CdZnS2 (Pna2_1)
functional: HSE06+D3
net moment per formula unit: 0.00 μB

U2Pt2Sn (P4/mbm)
functional: HSE06 hybrid DFT
remark: other calculations of this phase find no net moment
net moment per formula unit: 4.42 μB